DFT results

We ran r2SCAN+rVV10 on a neutral O vacancy in beta-TeO2 (Pbca) (site 8c at 0.02 0.21 0.33, O-rich) and found that its energy of formation is 3.03 eV.